First-principles data

Al2 Bi1 Se1 in No. 166 | r²SCAN | unit-cell volume (hexagonal axes): 275.2 Å³ | number of formula units Z: 3
AlTlBiAsTe4 in P2/m | HISS | volume of the conventional unit cell: 244.4 Å³ | number of atoms in the cell: 8 | volume per atom: 30.55 Å³
Al1 Ni1 Rh2 in No. 123 | r²SCAN | volume of the conventional unit cell: 50.69 Å³ | number of formula units Z: 1 | volume per atom: 12.67 Å³
Al2 Ga1 In1 Se6 in No. 146 | LDA | cell volume (hexagonal axes): 638.8 Å³ | number of formula units Z: 3 | volume per atom: 21.29 Å³